{"formula": "InHCl", "sg": "I4/mmm", "xc": "WC", "volume of the unit cell [Å³]": 286.2, "number of formula units Z": 4}
{"formula": "Ta2NbSi6", "sg": "C222, #21", "xc": "DFT-r2SCAN", "volume of the unit cell (18 atoms) [Å³]": 260.1}
{"formula": "Janus SnSSe", "sg": "P3m1, #156", "xc": "DFT (LDA)", "volume of the unit cell [Å³]": 69.14, "number of atoms in the cell": 3, "volume per atom [Å³]": 23.05}
{"formula": "Cd2TiSnO6", "sg": "R3, #146", "xc": "DFT-PBE", "volume of the unit cell (hexagonal axes, Z = 3) [Å³]": 388.1}
{"formula": "PbSn5Se6", "sg": "C2/m, #12", "xc": "DFT-r2SCAN", "volume of the unit cell [Å³]": 662.0, "number of formula units Z": 2}
{"formula": "SnPb4HgSe6", "sg": "C2, #5", "xc": "DFT-r2SCAN", "volume of the unit cell (24 atoms) [Å³]": 679.8, "volume per atom [Å³]": 28.33}
{"formula": "CaAuSb", "sg": "F-43m, #216", "xc": "r2SCAN+rVV10", "volume of the unit cell (Z = 4) [Å³]": 304.9}
{"formula": "Ir7Sn", "sg": "Fm-3m, #225", "xc": "DFT-PBEsol", "volume of the unit cell (32 atoms) [Å³]": 466.7}
{"formula": "ZnMg4Se2Te3", "sg": "C2/m, #12", "xc": "PET-OMat-S (machine-learned potential)", "volume of the unit cell [Å³]": 493.1, "number of formula units Z": 2}
{"formula": "NiCoFe2Se8", "sg": "P2, #3", "xc": "r2SCAN+rVV10", "volume of the unit cell [Å³]": 204.2, "number of formula units Z": 1, "volume per atom [Å³]": 17.02}
{"formula": "MgCdO2", "sg": "P4/nmm, #129", "xc": "DFT (LDA)", "volume of the unit cell [Å³]": 88.68, "number of formula units Z": 2}
{"formula": "MnFe2Pt2Pd", "sg": "P4/mmm", "xc": "AM05", "volume of the unit cell [Å³]": 81.36, "number of formula units Z": 1}